DFT results

At the PBEsol+DMFT level, Rh$_5$Zr (#10) shows an electronic heat capacity coefficient γ of 21.576 mJ/(mol K²).
According to PET-OMAD-S (machine-learned potential), aluminum orthovanadate (AlVO4) (#63) has a mean linear thermal expansion coefficient at 300 K of 5.768 10⁻⁶/K, a mean Grüneisen parameter at 300 K of 0.690, a heat capacity at constant pressure at 300 K of 103.26 J/(mol K) and an entropy at 298.15 K of 84.48 J/(mol K).
According to PBEsol+DMFT, B$_4$FeMn$_3$ (#7) has an electronic heat capacity coefficient γ of 90.16 mJ/(mol K²).
At the PBEsol+DMFT level, CoFe (#12) (ε$_{biax}$ = +3% in the (001) plane, all other strains zero) shows an electronic heat capacity coefficient γ of 19.126 mJ/(mol K²).
At the PBEsol+DMFT level, Nb$_2$S$_7$SeSn$_2$ (#156) shows an electronic heat capacity coefficient γ of 14.53 mJ/(mol K²).
At the r2SCAN level, In$_3$Pt$_2$ScY$_2$ (#38) shows an energy above hull of 34 meV/atom, a cohesive energy of 4.82 eV/atom, a states at Fermi level of 0.54 per eV per atom, an unenhanced Sommerfeld coefficient of 10.16 mJ/(mol K²), a density of 8.91 g/cm³ and a formation energy with spin-orbit coupling of -0.959 eV/atom.
According to PBEsol+DMFT, tetragonal FeGaNV2 (No. 123) has an electronic heat capacity coefficient γ of 38.405 mJ/(mol K²).
According to r2SCAN+rVV10, amorphous germanium-antimony-tellurium-selenium (19 at.% Ge, 28 at.% Sb, 32 at.% Te and 21 at.% Se) (remark: a learned potential made the glass) has a vibrational entropy at 300 K of 5.58 k_B per atom and a zero-point energy of 20.5 meV/atom.
According to r2SCAN+rVV10, Ba$_8$Cu$_3$In$_4$N$_5$ (#71) has an energy above hull of 4 meV/atom, a cohesive energy of 3.84 eV/atom, a states at Fermi level of 0.24 per eV per atom, an unenhanced Sommerfeld coefficient of 11.4 mJ/(mol K²) and a density of 6.08 g/cm³. Experiment gives Ba8Cu3In4N5 (Immm) a density of 5.941 g/cm³ (orthorhombic, single crystal, from X-ray cell).
According to r2SCAN+rVV10, Ag$_3$MgSb$_4$Sr$_2$ (#115) has an energy above hull of 51 meV/atom, a cohesive energy of 3.21 eV/atom, a states at Fermi level of 0.11 per eV per atom, an unenhanced Sommerfeld coefficient of 2.7 mJ/(mol K²), a density of 6.36 g/cm³ and a formation energy with spin-orbit coupling of -0.574 eV/atom.
At the r2SCAN level, AgO$_8$P$_2$Pt (#2) shows an energy above hull of 64 meV/atom, a cohesive energy of 4.64 eV/atom, a states at Fermi level of 0.27 per eV per atom, an unenhanced Sommerfeld coefficient of 7.6 mJ/(mol K²), a density of 5.20 g/cm³ and a formation energy with spin-orbit coupling of -1.485 eV/atom.
According to r2SCAN, CoHoSi (#62) has an energy above hull of 34 meV/atom, a states at Fermi level of 0.67 per eV per atom, an unenhanced Sommerfeld coefficient of 4.71 mJ/(mol K²), a density of 8.53 g/cm³ and a net moment without 4f moments of 0.00 μB per formula unit.
At the r2SCAN level, La$_3$Pd$_{20}$Si$_6$ (#225) shows an energy above hull of 0.0 meV/atom, a cohesive energy of 5.01 eV/atom, a states at Fermi level of 0.38 per eV per atom, an unenhanced Sommerfeld coefficient of 26.1 mJ/(mol K²) and a density of 9.54 g/cm³.
At the r2SCAN+U level, CrIrO$_6$Y (#163) shows an isochoric heat capacity (50 K) of 23.4 J/(mol K), an isochoric heat capacity (100 K) of 63.9 J/(mol K), an isochoric heat capacity (200 K) of 130.5 J/(mol K), an isochoric heat capacity (298 K) of 169.2 J/(mol K), an isochoric heat capacity (600 K) of 207.0 J/(mol K) and an isochoric heat capacity (1000 K) of 217.8 J/(mol K).
According to r2SCAN, Cr$_4$CuGaSe$_8$ (#216) has a vibrational entropy (50 K) of 38 J/(mol K), a vibrational entropy (100 K) of 139 J/(mol K), a vibrational entropy (200 K) of 319 J/(mol K), a vibrational entropy (298 K) of 444 J/(mol K), a vibrational entropy (600 K) of 679 J/(mol K) and a vibrational entropy (1000 K) of 855 J/(mol K).
According to r2SCAN, Zr5ZnGe3 (P63/mcm) has an energy above hull of 44 meV/atom, a cohesive energy of 5.38 eV/atom, a states at Fermi level of 0.64 per eV per atom, an unenhanced Sommerfeld coefficient of 13.50 mJ/(mol K²) and a density of 7.24 g/cm³.
At the r2SCAN+rVV10 level, Y4BiTeSe2 (P2/m) shows an energy above hull of 32 meV/atom, a cohesive energy of 5.17 eV/atom, a states at Fermi level of 0.39 per eV per atom, an unenhanced Sommerfeld coefficient of 7.28 mJ/(mol K²), a density of 6.61 g/cm³ and a formation energy with spin-orbit coupling of -1.682 eV/atom.
According to PBEsol+DMFT, Cu$_9$Se$_8$ (#225) has an electronic heat capacity coefficient γ of 31.45 mJ/(mol K²).
At the PBEsol+DMFT level, As$_3$Ba$_2$Mn$_2$PRh$_2$ (#5) (3 GPa) shows an electronic heat capacity coefficient γ of 23.80 mJ/(mol K²).
At the PET-OMat, harmonic, at constant volume, on a structure that the potential relaxed and DFT didn't level, Ba$_4$CoS$_5$ (#26) shows a harmonic heat capacity at 298 K by a learned potential of 239 J/(mol K).
At the r2SCAN level, Al$_5$AuCaPt (#44) shows an energy above hull of 47 meV/atom, a cohesive energy of 4.33 eV/atom, a states at Fermi level of 0.24 per eV per atom, an unenhanced Sommerfeld coefficient of 4.56 mJ/(mol K²), a density of 6.35 g/cm³ and a formation energy with spin-orbit coupling of -0.697 eV/atom.
According to r2SCAN, Pd$_4$Si$_{12}$Sr (#204) has an energy above hull of 193 meV/atom, a cohesive energy of 4.52 eV/atom, a states at Fermi level of 0.47 per eV per atom, an unenhanced Sommerfeld coefficient of 18.9 mJ/(mol K²) and a density of 4.77 g/cm³.
According to r2SCAN+rVV10, As$_4$Ca$_3$In$_2$ (#58) has a vibrational entropy (50 K) of 37.8 J/(mol K), a vibrational entropy (100 K) of 118.8 J/(mol K), a vibrational entropy (200 K) of 245.7 J/(mol K), a vibrational entropy (298 K) of 328.5 J/(mol K), a vibrational entropy (600 K) of 481.5 J/(mol K) and a vibrational entropy (1000 K) of 595.8 J/(mol K).
According to r2SCAN, NiPdSi$_2$ (#11) has an isochoric heat capacity (50 K) of 16.0 J/(mol K), an isochoric heat capacity (100 K) of 46.4 J/(mol K), an isochoric heat capacity (200 K) of 78.0 J/(mol K), an isochoric heat capacity (298 K) of 88.8 J/(mol K), an isochoric heat capacity (600 K) of 96.8 J/(mol K) and an isochoric heat capacity (1000 K) of 98.8 J/(mol K).